{"compound": "Ti2Ni9Si", "space_group": "P4/mmm", "method": "DFT (r2SCAN)", "Fermi-level density of states [per eV per atom]": 0.17}
{"compound": "hexagonal Au1 In3 Mg3 Ni2", "space_group": "P-62m, No. 189", "method": "DFT (r2SCAN)", "Fermi-level density of states [per eV per atom]": 0.26}
{"compound": "LaAu2AlSn", "space_group": "P4/nmm", "method": "DFT (r2SCAN)", "Fermi-level density of states [per eV per atom]": 0.36}
{"compound": "Hf2ZrNiPt2Al3", "space_group": "Amm2", "method": "DFT (r2SCAN)", "Fermi-level density of states [per eV per atom]": 0.21}